Calculated properties

Task: estimate the PET-OMat-S (machine-learned potential) result for Nd$_{2}$InAl (P4/mmm).
Answer: cell volume V 110.2 Å³ and number of formula units Z 1